DFT results

| Crystal | Symmetry | Case | Method | Remark | Result |
|---|---|---|---|---|---|
| Ba2O4Ti | I4/mmm | - | r²SCAN | - | ∂Eg/∂p 3.8 meV/GPa; computed change in band gap per unit volumetric strain -0.44 eV; computed dE_g^dir/d ln V -0.84 eV; B 113 GPa |
| MnO14P4V | P1 | - | r2SCAN+U | - | computed Eg (direct) 0.82 eV |
| Mg2P2Se6 | R-3 | Sb_{Se}, growth conditions most conducive to defect formation | r2SCAN+rVV10 with HSE06 band edges | - | ΔEf(q = +2) with the Fermi energy at the VBM 0.85 eV; ΔEf(q = 0) with the Fermi energy at the VBM 2.03 eV; ΔEf(q = -1) with the Fermi energy at the VBM 3.49 eV |
| Pd5Sr | P6/mmm | - | GGA-PBEsol | - | density of states within about 0.2 eV of the Fermi energy 0.897 states/eV per atom |
| Pt10Zr7 | Cmce | N_{i} | r²SCAN | - | interstitial nitrogen binding energy 0.46 eV; excess volume of the cell with one added N atom over the pristine cell 6.6 Å^3; change in total magnetization of the cell upon insertion of one N atom 0.00 μB |
| ScRu0.5Mn1.5 | P63/mmc | random alloy | r²SCAN | - | heat of mixing -52.9 meV/atom; solid-solution interaction parameter W -0.423 eV per shared site; crystallographic density Dx 5.99 g/cm3; V/V_Vegard − 1 -0.9 % |
| monolayer MoSe2 on Cu(110) | - | - | r2SCAN+rVV10 with HSE06 band edges | this method failed a lab check: a barrier's change between two contacts, against spectra | electron injection barrier 0.593 eV; hole injection barrier 1.212 eV |
| CoMgNiZr | F-43m | - | r²SCAN | - | maximum spin moment within an atomic sphere 1.46 μB |
| Ba2Rh2SiSn | P4mm | - | r2SCAN+rVV10 | - | incompressibility 31 GPa |
| CrS2Sn | R-3m | - | r²SCAN | - | Fermi-level DOS including spin-orbit effects 0.19 per eV per atom |
| Cu2GeMgTe4 | I-42m | self-trapped hole | r2SCAN+rVV10 | no self-trapped carrier was found | EST 0.00 eV |
| Ac2BiIrO8 | P-1 | absolute temperature 600 K | r²SCAN | - | cubic anharmonicity of the forces at classical thermal amplitudes as a percentage of the harmonic term 21; percentage contribution of four-phonon processes to the scattering of heat-carrying phonons 10; wave-like tunneling share of κL in percent 9 |
| Zr2Zn2GaSn | P-6m2 | - | HSEsol | - | density of states within about 0.2 eV of the Fermi energy 0.225 states/eV per atom |
| Cl6CsHTc | Cm | - | r2SCAN+rVV10 | - | E_above_hull 49 meV/atom; E_coh 3.24 eV per atom; crystallographic density Dx 2.96 g/cm3 |
| Ga2LaNi4Sr2 | C2/m | - | r²SCAN | - | electronic DOS at the Fermi energy 0.59 per eV per atom |
| cubic TiRu (111) contact on monoclinic AlGa3N4 (010) [wurtzite (11-20)] | - | - | r2SCAN+rVV10 with HSE06 band edges | this method failed a lab check: a barrier's change between two metals on one substrate | electron injection barrier 1.40 eV; hole injection barrier 2.33 eV |
| InMoTi2 | Fm-3m | - | r²SCAN | - | formation energy per atom -0.20 eV per atom |
| Al2CaSe4 | Cccm | - | r2SCAN+rVV10 | - | rms atomic displacement of calcium per Cartesian direction at 0 K 0.061 Å; rms atomic displacement of aluminum per Cartesian direction at 0 K 0.052 Å; rms atomic displacement of selenium per Cartesian direction at 0 K 0.044 Å |
| cubic CaTiO3 | Pm-3m | holes | HSE06+SOC | - | Seebeck coefficient S at T = 300 K and doping concentration 1e+18 cm⁻³ 704 uV/K; Seebeck coefficient S at T = 300 K and doping concentration 1e+19 cm⁻³ 506 uV/K; Seebeck coefficient S at T = 300 K and doping concentration 1e+20 cm⁻³ 311 uV/K; Seebeck coefficient S at T = 300 K and doping concentration 1e+21 cm⁻³ 139 uV/K |
| CdLuNi4 | F-43m | - | r²SCAN | - | phonon energy at which the cumulative resistivity at 77 K reaches 50% of its total 18 meV |
| ε1-Cu3Ge | - | [010] axis strained uniaxially by +2.4% | MS-PBEl | - | density of states within about 0.2 eV of the Fermi energy 0.266 states/eV per atom |
| HNTi | F-43m | - | TPSS | - | average volume per atom 8.5 Å³ per atom |
| Ca2Pd2Zn | Immm | - | AM05 | - | density of states within about 0.2 eV of the Fermi energy 0.411 states/eV per atom |
| PtY | Cmcm | - | r²SCAN | - | Pt–Pt nearest-neighbor distance 2.88 Å; minimum Y–Pt interatomic distance 2.89 Å |